DFT results

We ran r2SCAN meta-GGA on CsNa(NO3)2 (C2/c) and found that its unit cell volume is 638.4 Å³, its number of atoms in the cell is 40 and its volume per atom is 15.96 Å³.